Computed values

Calculations on KCu4AsS4 [P2_1, No. 4] with r2SCAN+D3 yield a formation energy of -0.5 eV per atom.